Simulation summary

Rb$_{2}$HgIn$_{2}$I$_{6}$ (P$\bar{1}$, triclinic); r2SCAN+rVV10; Bader volume averaged over Rb sites: 30.5 Å3; Bader volume averaged over Hg sites: 30.9 Å3; Bader volume averaged over In sites: 23.4 Å3; Bader volume averaged over I sites: 52.2 Å3
orthorhombic BaSi2 (Pnma); r2SCAN+SOC (remark: The undoped crystal's own electrons and holes change the coefficient by 10 μV/K or more up to 10¹⁸ per cm³ at 900 K, and the second set's often at heavier doping and lower temperature too. Those values hang on the gap, and on giving electrons and holes the same relaxation time. r2SCAN usually makes a gap too narrow. HSE06 gives these bands a gap of 1.28 eV); relaxation-time-normalized electrical conductivity of the undoped crystal parallel to the a axis at 600 K: 0.00039 ×10¹⁸ per Ω m s; relaxation-time-normalized electrical conductivity of the undoped crystal parallel to the a axis at 900 K: 0.021 ×10¹⁸ per Ω m s; undoped conductivity σ along lattice vector b divided by scattering time τ at 600 K: 0.00032 ×10¹⁸ per Ω m s; undoped conductivity σ along lattice vector b divided by scattering time τ at 900 K: 0.017 ×10¹⁸ per Ω m s; undoped conductivity σ along lattice vector c divided by scattering time τ at 600 K: 0.00028 ×10¹⁸ per Ω m s; undoped conductivity σ along lattice vector c divided by scattering time τ at 900 K: 0.013 ×10¹⁸ per Ω m s
Y5ScN6 (C2/m), Co on Sc's site, in the growth that favours it most; r2SCAN with HSE06 band edges (remark: further charges may be stable); midgap formation energy: 2.81 eV
CdGeAs$_{2}$ (cadmium germanium arsenide) (Ama2, orthorhombic); MACE-MPA-0 (machine-learned potential); volume per atom: 27 A^3/atom